Formula; Space group; Theory; Optical absorption per unit volume of a small spherical particle in water between 400 and 700 nm [μm²/μm³]; Optical absorption per unit volume of a small spherical particle in water between 700 and 1350 nm [μm²/μm³]
Ca3Si5; Fdd2; DFT-r2SCAN; 14; 6.1
rhombohedral Ca2LaZn9; R-3m; DFT-r2SCAN; 21; 3.4